Computed values

When Ti$_4$Mn (I4/m) is calculated with PET-OMat-S (machine-learned potential), the elastic constant C44 is 37.76 GPa, the Poisson's ratio (Hill average) is 0.350, the longitudinal speed of sound in a polycrystal is 5.820 km/s, the transverse speed of sound in a polycrystal is 2.796 km/s and the elastic Debye temperature is 374.0 K.
When KAsO$_3$ (P$\bar{1}$) is calculated with r²SCAN, the formation energy is -1.7 eV per atom.
When YCu3S3 (P-31m) is calculated with r²SCAN, the electron mass (in the ab plane) is 0.87 m_e and the electron mass (along c) is 1.4 m_e.
We ran r²SCAN + spin-orbit coupling on TlGeRuO$_6$ (P312) and found that its orbital moments (spins along [1 0 −0.05], O) is 0.002 μB.
When a BaCN$_2$(11$\bar{2}$0) slab (R$\bar{3}$c) (top layer 2 N, then Ba$_2$C$_2$) is calculated with r²SCAN, the outer atoms move out from slab middle (N) is -0.12 Å.
We ran r²SCAN on Ba$_2$Pd$_5$Pt$_5$ (Pmmm) and found that its permittivity at 633 nm (ε1) is -5.3 and its permittivity at 633 nm (ε2) is 22.
We ran r²SCAN+rVV10 with HSE06 band edges on tetragonal Sm$_2$O$_2$Te(103) on cubic Ge(110) (remark: 4f levels left out) and found that its valence offset (film less substrate) is -1.20 eV and its conduction offset (film less substrate) is 0.156 eV.
We ran r²SCAN on MgTa2O6 (Pbcn) and found that its electrons per atom (filled shells, Ta 5d) is 2.3, its band centre from the valence band top (filled shells, Ta 5d) is -3.41 eV, its electrons per atom (filled shells, O 2p) is 5.0 and its band centre from the valence band top (filled shells, O 2p) is -2.14 eV.
When ZrPd4Sn (Cmmm) is calculated with r²SCAN, the absorption of a small sphere in water (400 to 700 nm) is 12 μm²/μm³ and the absorption of a small sphere in water (700 to 1350 nm) is 7.9 μm²/μm³.
We ran r²SCAN on HfNbMo (Imma) and found that its resistivity times mean free path along worst axis is 11.8 ×10⁻¹⁶ Ω m².
When Mg$_2$PtGa$_3$ (P6$_3$/mmc) is calculated with r²SCAN, the elastic constant (C11) is 147 GPa, the elastic constant (C12) is 76.6 GPa, the elastic constant (C13) is 65.5 GPa, the elastic constant (C33) is 204 GPa and the elastic constant (C44) is 45.3 GPa.
When K$_2$SrCl$_4$ (Pbam) is calculated with r²SCAN+rVV10, the electrons per atom (filled shells, K 3p) is 6.0, the band centre from the valence band top (filled shells, K 3p) is -10.90 eV, the electrons per atom (filled shells, Cl 3p) is 5.8 and the band centre from the valence band top (filled shells, Cl 3p) is -0.74 eV.